With PET-MAD-S 1.6 (machine-learned potential), we obtain for trigonal CsKHfF₆ (space group P312, no. 149) a unit cell volume of 206.1 Å³ and a number of formula units Z of 1.
Calculations on LuPt (space group Cmcm) with PBE yield a unit cell volume (8 atoms) of 170.0 Å³ and a volume per atom of 21.25 Å³.